- Rb₂HgF₄ (Fd3̄m, no. 227): r2SCAN total (electronic + ionic) dielectric constant 8
- Ba₂YPO₆ (Fm3̄m, no. 225): r2SCAN+rVV10 total (electronic + ionic) dielectric constant 18